tetragonal CsMn2SbBr2 [No. 111]; r²SCAN; conventional cell volume (72 atoms): 2432 Å³